Computed values

## Ti3C2P (P6_3/mmc)
r2SCAN results
Ti 3d electron count per atom (filled states): 2.8
mean energy of the filled titanium 3d states measured from the Fermi level: -2.99 eV
C 2p electron count per atom (filled states): 3.4
mean energy of the filled carbon 2p states measured from the Fermi level: -3.27 eV
P 3p electron count per atom (filled states): 3.8
mean energy of the filled phosphorus 3p states measured from the Fermi level: -3.47 eV

## RbSc5Te8 (C2/m)
r2SCAN+rVV10 results
Rb 4p electron count per atom (filled states): 6.0
band center ε_4p − E_VBM of occupied Rb states: -11.91 eV
Sc 3d electron count per atom (filled states): 1.7
band center ε_3d − E_VBM of occupied Sc states: -2.36 eV
Te 5s electron count per atom (filled states): 1.8
band center ε_5s − E_VBM of occupied Te states: -10.83 eV

## SiAsPo3 (R-3)
r2SCAN+rVV10 results
As 4s electron count per atom (filled states): 2.0
mean energy of the filled arsenic 4s states measured from the Fermi level: -10.76 eV
As 4p electron count per atom (filled states): 3.1
mean energy of the filled arsenic 4p states measured from the Fermi level: -3.90 eV
Si 3p electron count per atom (filled states): 2.6
Po 6p electron count per atom (filled states): 4.1

## (NH4)3Al2(PO4)3 (C2/c)
r2SCAN results
N 2p electron count per atom (filled states): 4.2
band center ε_2p − E_VBM of occupied N states: -7.10 eV
H 1s electron count per atom (filled states): 0.5
band center ε_1s − E_VBM of occupied H states: -7.20 eV
Al 3p electron count per atom (filled states): 0.7
band center ε_3p − E_VBM of occupied Al states: -5.02 eV

## Hf2AlSn3 (Amm2)
r2SCAN results
Hf 5d electron count per atom (filled states): 3.3
mean energy of the filled hafnium 5d states measured from the Fermi level: -2.27 eV
Al 3p electron count per atom (filled states): 2.1
mean energy of the filled aluminum 3p states measured from the Fermi level: -3.66 eV
Sn 5s electron count per atom (filled states): 1.3
mean energy of the filled tin 5s states measured from the Fermi level: -7.78 eV

## Sc2Pt2Si3 (Cmcm)
r2SCAN results
Sc 3d electron count per atom (filled states): 2.0
mean energy of the filled scandium 3d states measured from the Fermi level: -2.45 eV
Pt 5d electron count per atom (filled states): 9.0
mean energy of the filled platinum 5d states measured from the Fermi level: -4.60 eV
Si 3p electron count per atom (filled states): 3.1
mean energy of the filled silicon 3p states measured from the Fermi level: -4.37 eV

## La2NiAgZn (P21/m)
r2SCAN results
Ag 4d electron count per atom (filled states): 9.8
mean energy of the filled silver 4d states measured from the Fermi level: -5.15 eV
Zn 3d electron count per atom (filled states): 10
mean energy of the filled zinc 3d states measured from the Fermi level: -7.34 eV

## CsRb4CuP2 (P6_3/mmc)
r2SCAN+rVV10 results
P 3p electron count per atom (filled states): 4.7
band center ε_3p − E_VBM of occupied P states: -1.11 eV

## Ag2TiO3 (C2/c)
r2SCAN results
Ag 4d electron count per atom (filled states): 9.8
band center ε_4d − E_VBM of occupied Ag states: -2.54 eV
Ti 3d electron count per atom (filled states): 2.0
band center ε_3d − E_VBM of occupied Ti states: -3.73 eV
O 2p electron count per atom (filled states): 5.0
band center ε_2p − E_VBM of occupied O states: -3.15 eV

## C4H14N2O10Te2V2 (P-1)
r2SCAN+U+rVV10 results
Te 5p electron count per atom (filled states): 1.8
band center ε_5p − E_VBM of occupied Te states: -4.24 eV

## CaY2Ir2 (P4/mbm)
r2SCAN results
Y 4d electron count per atom (filled states): 2.1
mean energy of the filled yttrium 4d states measured from the Fermi level: -2.40 eV
Ir 5d electron count per atom (filled states): 8.3
mean energy of the filled iridium 5d states measured from the Fermi level: -2.17 eV

## Y4SiTe3 (Cmmm)
r2SCAN+rVV10 results
Te 5p electron count per atom (filled states): 4.6
mean energy of the filled tellurium 5p states measured from the Fermi level: -4.22 eV